Calculated properties

PBEsol gives diantimony pentasulfide (Sb2S5) (No. 43) a heat of formation of -0.09 eV atom⁻¹.

r2SCAN+SOC predicts that Co2Hf3Ir (No. 123) has a local orbital moment on Co for spin quantisation along the c axis of 0.071 μ_B and a m_orb(Co) for M ∥ a of 0.068 μ_B.

SevenNet-l3i5 (machine-learned potential) predicts that Pb5S4Se2Sn (No. 164) ((11-20) in-plane biaxial strain of +2.4%) (remark: without LO-TO splitting) has a highest optical phonon frequency at Γ of 231 1/cm.

r2SCAN+rVV10 predicts that amorphous As30Se45Te25 (remark: a learned potential made the glass) has a material density of 4.80 g cm⁻³.

MACE-MPA-0 (machine-learned potential) gives a Cl atom occupying a C lattice site in CGaTi2 MAX phase (No. 194) (1 out of 8) an energy of substitution of 1.80 eV.

r2SCAN+rVV10 with HSE06 band edges predicts that Pnma MoO3(100) on Fm-3m PoO2(110) has a valence band discontinuity ΔE_v (positive if higher in the film) of -2.41 eV.

r²SCAN predicts that Ba2In4NiPd (No. 38) has an unscreened Drude plasma frequency ħω_p of 3.50 eV, a smallest principal value of unscreened ħω_p of 3.26 eV, an energy of the lowest plasmon mode of 10.44 eV, a Q_LSP (−ε′/ε″) at 633 nm of 0.15, a total solar absorptance of an opaque surface of 43 % and a daylight transmittance of a 10 nm film of 34 %.

r2SCAN+U+rVV10 predicts that Fe3(SO4)2(OH)5·2H2O (P1) has a C44 of 38.7 GPa, a C55 of 32.8 GPa, a C66 of 43.0 GPa, a C14 of -1.8 GPa, a C15 of -14.6 GPa and a C16 of -16.8 GPa.

r²SCAN predicts that ordered Sr0.5Ca0.5Al2O4 (No. 44) (at 300 kelvin) has a lattice contribution to the thermal conductivity of 3.5 W/(m·K), a lattice thermal conductivity κ_pure of isotopically pure material of 3.5 W/(m·K), a κ_L at 100 nm grain size of 2.8 W/(m·K), a thermal diffusivity α (lattice only) of 1.5 mm²/s, a volumetric specific heat at constant volume of 2.26 MJ/(m³ K) and an anharmonic linewidth/frequency (heat-capacity-weighted, %) of 2.4.

r²SCAN predicts that NaNbO6SnSr (No. 216) has a mean atomic volume of 12.9 A^3/atom.

r²SCAN gives Fe2Ni5Rh (Pbam) a Drude plasma energy ħΩ_p of 5.03 eV, a root mean square (RMS) electron velocity on the Fermi surface of 5.07 ×10⁵ m/s, a λ × ρ_0 of 12.5 ×10⁻¹⁶ Ω m², a min. plasma freq. of 4.57 eV, an ω_p,max of 5.33 eV and a ρλ product along the best axis of 11.0 ×10⁻¹⁶ Ω m².

r²SCAN gives Ca3YAl8 (R3m) a real relative permittivity (n² − k²) at 633 nm of -0.41 and an imaginary dielectric function ε_2(633 nm) of 20.